Computed values

crystal, symmetry, system, theory, remark, interaction energy of the pair (negative for attraction) [eV]
Ir₇SbSi₁₀, "Pm, No. 6", middle pair, PET-OMAD-S (machine-learned potential), -, 0.343
In₇NiSe₈, "P3m1, No. 156", close pair, optPBE-vdW, doubtful: it includes the strain energy of another functional's geometry, 0.359